orthorhombic FeCo2B (space group Pnma) | DFT-r2SCAN | net magnetization: 1.39 Bohr magnetons per atom
trigonal RaCl2 (radium chloride) (space group P-3m1) | DFT-PBE | net magnetization: 0.00 Bohr magnetons per atom
YPtSi (space group P213) | DFT-r2SCAN | net magnetization: 0.00 Bohr magnetons per atom
rhombohedral K4BaU3O12 (space group R-3) | r²SCAN+rVV10 | net magnetization: 0.00 Bohr magnetons per atom
orthorhombic LaAu2 (space group Imma) | DFT-PBE | net magnetization: 0.00 Bohr magnetons per atom
La3Pd4Si4 (space group Immm) | DFT-r2SCAN | net magnetization: 0.00 Bohr magnetons per atom
LaSi3N5 (space group P212121) | DFT-r2SCAN | net magnetization: 0.00 Bohr magnetons per atom
rhombohedral NaEuZn3O5 (space group R3m) | DFT-r2SCAN (remark: the magnetic order is undecided) | net magnetization: 0.60 Bohr magnetons per atom
trigonal RbBiF4 (space group P-3m1) | DFT-HSE06 | net magnetization: 0.00 Bohr magnetons per atom
tetragonal ThNF (thorium nitride fluoride) (space group P4/nmm) | DFT-HSE06 | net magnetization: 0.00 Bohr magnetons per atom
tetragonal ZrNb2N4 (space group P4/mmm) | DFT-r2SCAN | net magnetization: 0.00 Bohr magnetons per atom
orthorhombic TiS2 (titanium(IV) sulfide) (space group Pnnm) | DFT-PBE | net magnetization: 0.00 Bohr magnetons per atom
Gd2S3-type scandium(III) oxide | DFT-PBE | net magnetization: 0.00 Bohr magnetons per atom
rhombohedral NaSbTe2 (space group R-3m) | r²SCAN+rVV10 | net magnetization: 0.00 Bohr magnetons per atom
wurtz-stannite Li2CdSnS4 | r²SCAN+rVV10 | net magnetization: 0.00 Bohr magnetons per atom
cubic LaIr4Sn12 (space group Im-3) | DFT-r2SCAN | net magnetization: 0.00 Bohr magnetons per atom